Simulation summary

At the r2SCAN+U+rVV10 level, Mn2As3O6Br (space group No. 13) shows a magnetic moment of 0.00 μB per formula unit.
According to DFT (r2SCAN), Ba4Mo3O10 (space group P21) has a net moment per formula unit of 0.00 μB.
At the DFT (r2SCAN) level, Ni8Ta (space group No. 139) shows a net moment of 2.53 μB/formula unit.
At the DFT (r2SCAN) level, Hf3Ba5Sb2O15 (space group No. 63) shows a magnetic moment per formula unit of 0.00 μB.
At the DFT (r2SCAN) level, PdZrSb (space group No. 62) shows a net moment of 0.00 μB per formula unit.
At the HISS level, Ni2BaGe2O7 (space group No. 139) (remark: not the ground state) shows a net moment of 4.00 μB/formula unit.
At the DFT (r2SCAN) level, RbBr3 (space group Pnnm) shows a total magnetic moment of 0.00 μB/formula unit.
At the vdW-DF3-opt2 level, BeLiN (space group No. 14) shows a net magnetic moment per formula unit of 0.00 μB.
At the DFT (r2SCAN) level, RhMnP (space group No. 189) shows a magnetic moment per formula unit of 0.00 μB.
At the DFT (r2SCAN) level, Fe3InN (space group Pm-3m) shows a magnetic moment per formula unit of 0.00 μB.
At the DFT (r2SCAN) level, MoNiMn2O6 (space group No. 146) shows a total magnetic moment of 2.0 μB per formula unit.
According to DFT (r2SCAN), Mg2B2O5 (space group P21/c) has a total spin moment per formula unit of 0.00 μB.
According to optB86b-vdW, Y2SrS2F4 (space group No. 107) has a net moment of 0.00 μB per formula unit.
At the r2SCAN+rVV10 level, VMnP2S6 (space group C2) (remark: another spin order may be lower) shows a net moment per formula unit of 2.0 μB.
At the DFT (r2SCAN) level, CoPd7 (space group Fm-3m) shows a total spin moment of 4.58 μB/formula unit.
At the DFT (r2SCAN) level, Ga2V4C (space group No. 227) shows a magnetic moment per formula unit of 0.00 μB.
According to r2SCAN+rVV10, LiAlTe2 (lithium aluminum telluride) (space group No. 9) has a net magnetic moment of 0.00 μB per formula unit.
At the r2SCAN+U level, CrZrSnO6 (space group P42nm) shows a net moment of 0.00 μB per formula unit.
According to r2SCAN+rVV10, Tl2GeAs2S6 (space group No. 147) has a total spin moment of 0.00 μB/formula unit.
At the r2SCAN+rVV10 level, GdNa3F6 (space group No. 14) (remark: the magnetic order is undecided) shows a magnetic moment per formula unit of 7.0 μB.
According to WC, Sr2FeZnO6 (space group Fm-3m) has a net magnetic moment of 4.0 μB/formula unit.
At the r2SCAN+U level, Al4CoZnO8 (space group No. 216) shows a net moment per formula unit of 0.00 μB.
At the DFT (r2SCAN) level, Eu4RbF10 (space group No. 139) shows a magnetic moment of 27.0 μB per formula unit.
According to DFT (r2SCAN), Ba4NaB3N6 (space group No. 229) has a magnetic moment of 0.00 μB/formula unit.